First-principles data

With PET-MAD-S 1.6 (machine-learned potential), we obtain for a neutral Ga vacancy in Ta5GaB2 (space group Fmmm) (32-atom cell, from the pure elements) an E_f of 3.2 eV.
Calculations on a V_As (q = 0) center (site 3 of 8) in In₅Al₃As₈ (space group #8) (pure-element reservoirs, 32-atom supercell) with mBEEF (remark: doubtful: it includes the strain energy of another functional's geometry) yield an E_f of 2.4 eV.
Calculations on a V_Zr (q = 0) center (site 3 of 8) in Zr₇As₄ (space group #2) (supercell of 44 atoms, under zirconium-rich conditions) with r²SCAN+SOC (remark: doubtful: it includes the strain energy of another functional's geometry) yield an E_f of 2.4 eV.
With HSE, we obtain for a neutral Si vacancy (site 8 of 9) in Sn4GeSi9 (space group Cm) (42-atom cell, from the pure elements) (remark: doubtful: it includes the strain energy of another functional's geometry) an E_f of 1.8 eV.
With HSE, we obtain for a V_Ba (q = 0) center in Ba₂GaAl₄Si₃ (space group #115) (pure-element reservoirs, 30-atom supercell) (remark: doubtful: it includes the strain energy of another functional's geometry) an E_f of 2.4 eV.
Calculations on a neutral H interstitial in MgCd2HgS4 (space group Pm) (32-atom cell, from the pure elements) with GGA-PBEsol yield an E_f of 1.3 eV.
Calculations on a V_S (q = 0) center in Cu₄TeS₃ (space group #156) (in the sulfur-rich limit) with r²SCAN yield an E_f of 0.4 eV.
With r²SCAN, we obtain for a V_S (q = 0) center in CaSc₂S₄ (space group #62) (in the sulfur-rich limit) an E_f of 4.1 eV.